Simulation summary

Compound; Symmetry; System; Method; Remark; Result
CuRhNi3; No. 11; -; DFT-r2SCAN; -; "Vzz at the Rh nucleus 2.10 ×10²¹ V/m²; η of the EFG at Rh 0.59; Vzz at the Cu nucleus 0.39 ×10²¹ V/m²; η of the EFG at Cu 0.40; magnitude of CQ(Cu) 2.10 MHz; highest NQR transition frequency for Cu 1.08 MHz"
RuSc2La; No. 123; 99Ru Mössbauer spectroscopy; DFT-r2SCAN; -; "Ru isomer shift relative to Ru metal -0.02 mm/s; e²qQ for Ru 0.50 mm/s; Vzz at the Ru nucleus 6.44 ×10²¹ V/m²; η of the EFG at Ru 0.00"
HfSn2GeO8; Immm; -; DFT-PBEsol; -; B0 201 GPa
WV14Ti; No. 65; -; DFT-r2SCAN; -; "plasma frequency ωp 5.09 eV; vF,rms 3.15 ×10⁵ m/s; interconnect figure of merit ρλ 6.71 ×10⁻¹⁶ Ω m²; lowest Drude plasma frequency 4.25 eV; highest plasma frequency ωp in any direction 6.13 eV; electrical resistivity times electron mean free path (ρ·λ) for transport along the best axis 4.58 ×10⁻¹⁶ Ω m²"
ordered Cs2K0.5Li0.5FeF6; No. 166; V_Li^{×}, in the lithium-rich limit; r2SCAN+U; -; formation energy 6.0 eV
Ni3Ge; No. 194; (10-11) surface, non-spin-polarized; DFT-r2SCAN; -; electron work function 4.7 eV
Co3Ni2O8; No. 2; -; r2SCAN+U; -; "Vzz at the Ni nucleus 2.38 ×10²¹ V/m²; η of the EFG at Ni 0.44; magnitude of CQ(Ni) 9.31 MHz; highest NQR transition frequency for Ni 4.80 MHz"
SnZnTi4; No. 59; -; DFT-r2SCAN; -; density of states at the Fermi level with spin-orbit coupling 0.39 per eV per atom
a-Zr0.52Y0.48O1.76; -; -; r2SCAN+rVV10; a learned potential made the glass; "electronic dielectric constant εel 4.27; relative permittivity εr (static) 20.6"
body-centered cubic Nb; -; Ru_Nb, 1/32 substitution; WC; doubtful: it includes the strain energy of another functional's geometry; substitutional energy -1.0 eV
In2Cd5S8; No. 119; -; DFT-PBEsol; doubtful; "ε∞ (isotropic average) 6.295; zero-frequency electronic refractive index (directional average) 2.509"
FeCr3Mo2; No. 166; uniaxially strained by -1.5% along [11-20]; DFT-r2SCAN; -; lowest q = 0 optical phonon frequency ν_opt (minus sign if imaginary) 125.8 1/cm